| crystal | symmetry | theory | result |
|---|---|---|---|
| MgZn2Te3 | Cc, monoclinic | r2SCAN+rVV10 shifted to the HSE06 gap | long-wavelength refractive index 2.57; ε_inf 6.59; refractive index at 589 nm 2.79; Δn (long-wavelength limit) 0.006; birefringence Δn at 589 nm 0.014; lowest photon energy with direct absorption coefficient α_dir ≥ 1 μm⁻¹ 2.63 eV |
| SrAlTaO5 | C2/c | r2SCAN | shear modulus of elasticity 64 GPa; E-modulus 164 GPa |